With r²SCAN+U+rVV10, we obtain for RbTl2MnCl6 (P21/c, No. 14) a μ_0M_s of 0.16 T.

With DFT (r2SCAN), we obtain for Ti2CoPt (P2/m, No. 10) a μ_0M_s of 0.053 T and a degree of spin polarisation at the Fermi energy of -24 %.

Calculations on Rh12ZnB6 (Im-3, No. 204) with DFT (r2SCAN) yield a μ_0M_s of 0.094 T and a degree of spin polarisation at the Fermi energy of 19 %.

With r²SCAN+U+rVV10, we obtain for CrF3·3H2O (R3m, No. 160) a μ_0M_s of 0.31 T.

Calculations on Y2RuGeSi (C2/m, No. 12) with DFT (r2SCAN) yield a μ_0M_s of 0.031 T and a degree of spin polarisation at the Fermi energy of 40 %.

With r²SCAN+U, we obtain for quadruple perovskite CeCu3Cr4O12 a μ_0M_s of 0.060 T and a degree of spin polarisation at the Fermi energy of 81 %.

With DFT (r2SCAN), we obtain for Sc6C2O (Pnnm, No. 58) a μ_0M_s of 0.17 T and a degree of spin polarisation at the Fermi energy of 36 %.

With r²SCAN+rVV10, we obtain for Na2Ba3PaS6 (C2/m) a μ_0M_s of 0.035 T.

With r²SCAN+U, we obtain for Na5W14O44 (P-1, No. 2) a μ_0M_s of 0.014 T and a degree of spin polarisation at the Fermi energy of 88 %.

Calculations on Ti3Mn2Ga3 (P-62m, No. 189) with DFT (r2SCAN) yield a μ_0M_s of 0.34 T and a degree of spin polarisation at the Fermi energy of 45 %.

Calculations on Nb2S3 (P21/m, No. 11) with DFT (r2SCAN) yield a μ_0M_s of 0.019 T and a degree of spin polarisation at the Fermi energy of 34 %.

Calculations on MnCoB (Pmma) with DFT (r2SCAN) yield a μ_0M_s of 1.65 T and a degree of spin polarisation at the Fermi energy of 37 %.